Compound, Space group, Case, Theory, Result
rock salt ScP, -, free carriers (electrons), HSE06+SOC, peak relaxation-time-normalized power factor at room temperature 0.90 ×10¹⁰ W/(m K² s); peak relaxation-time-normalized power factor at 600 K 3.6 ×10¹⁰ W/(m K² s); peak relaxation-time-normalized power factor at 900 K 7.9 ×10¹⁰ W/(m K² s)
tetragonal Rb3MnH5, I4/mcm, -, DFT-r2SCAN, enthalpy of formation -0.24 eV per atom